First-principles data

formula & symmetry & theory & absorption of a small sphere in water (400 to 700 nm) [μm²/μm³] & absorption of a small sphere in water (700 to 1350 nm) [μm²/μm³] \\
\hline
TaV$_{2}$B & Cmcm & r2SCAN & 11 & 4.4 \\
Pd$_{3}$Cu$_{2}$Ag$_{3}$ & Immm & r2SCAN & 22 & 5.1 \\
CaAu$_{3}$AlSn & C2/c & r2SCAN & 15 & 3.3 \\
SmZnSn & P63/mmc & r2SCAN & 13 & 3.1 \\
TaMoZn$_{4}$ & F$\bar{4}$3m & r2SCAN & 10 & 4.2 \\
YMg$_{2}$SnN & P4/mmm & r2SCAN & 12 & 4.0 \\
W5Mn & Cmmm & r2SCAN & 12 & 3.4 \\
La$_{5}$ScAg$_{6}$ & Immm & r2SCAN & 26 & 7.2 \\